With DFT-r2SCAN, we obtain for URuGe [Pnma] a cell volume (12 atoms) of 225.2 Å³.
With DFT-r2SCAN, we obtain for K2ZnZrSe3S [Cm] a cell volume (Z = 2) of 413.1 Å³.
Calculations on Li7N2Br [P-6m2] with r²SCAN+rVV10 yield a cell volume (10 atoms) of 124.4 Å³.
With r²SCAN+SOC, we obtain for ZrGe (zirconium monogermanide) [Cmcm] a cell volume of 150.1 Å³ and a number of atoms in the cell of 8.
With DFT-r2SCAN, we obtain for LiPSe2 [Pm] a cell volume (4 atoms) of 83.20 Å³.
With PET-OMAD-S (machine-learned potential), we obtain for BiInH6 [Fm-3m] a cell volume of 511.8 Å³, a number of formula units Z of 4 and a volume per atom of 15.99 Å³.
With DFT-PBEsol, we obtain for Ga2I3 [P21/c] a cell volume (Z = 4) of 726.0 Å³.
Calculations on WMoS4 [P-3m1] with rev-vdW-DF2 yield a cell volume of 216.1 Å³ and a number of atoms in the cell of 12.
Calculations on Cs2KOI [P4/mmm] with DFT-PBEsol yield a cell volume of 180.9 Å³ and a number of formula units Z of 1.
Calculations on CsCl-type H4NCl [P-43m] with SevenNet-l3i5 (machine-learned potential) yield a cell volume of 58.11 Å³, a number of atoms in the cell of 6 and a volume per atom of 9.685 Å³.
With r²SCAN+U, we obtain for Ho2Cr2O7 [I4_1/a] a cell volume of 485.8 Å³ and a number of formula units Z of 4.
Calculations on Co2Ni9As [P4/mmm] with DFT-PBEsol yield a cell volume of 127.6 Å³ and a number of atoms in the cell of 12.
Calculations on MgHf2TiN4 [Imma] with DFT-r2SCAN yield a cell volume of 345.3 Å³ and a number of atoms in the cell of 32.
Calculations on Mg2ZrPbO6 [R3] with DFT-r2SCAN yield a cell volume (hexagonal axes, Z = 3) of 352.7 Å³.
With PBE+U, we obtain for CsCrSiO4 [Pnma] a cell volume (28 atoms) of 521.6 Å³.
With SOGGA11, we obtain for LiBaGaSb2 [I-4m2] a cell volume (10 atoms) of 281.5 Å³ and a volume per atom of 28.15 Å³.
Calculations on WTaGe2Si2 [P4mm] with DFT-PBE yield a cell volume of 90.32 Å³ and a number of atoms in the cell of 6.
Calculations on ZnGa2SeSTe2 [P1] with DFT (LDA) yield a cell volume (Z = 1) of 176.2 Å³.
With PET-MAD-S 1.6 (machine-learned potential), we obtain for PdCuGa [I4mm] a cell volume of 81.28 Å³, a number of formula units Z of 2 and a volume per atom of 13.55 Å³.
Calculations on TlSb2O4Br [P4/mmm] with DFT-r2SCAN yield a cell volume of 131.0 Å³ and a number of formula units Z of 1.
With SevenNet-l3i5 (machine-learned potential), we obtain for Fe2CoNi [P2/m] a cell volume (4 atoms) of 45.20 Å³.
Calculations on Nb3Ru2Mo4 [P-3m1] with DFT-PBEsol yield a cell volume of 139.8 Å³, a number of formula units Z of 1 and a volume per atom of 15.53 Å³.
Calculations on face-centered cubic niobium with DFT-PBEsol yield a cell volume of 72.28 Å³, a number of atoms in the cell of 4 and a volume per atom of 18.07 Å³.
With SevenNet-0 (machine-learned potential), we obtain for Ti4FeAu3 [P4/mmm] a cell volume of 128.5 Å³ and a number of atoms in the cell of 8.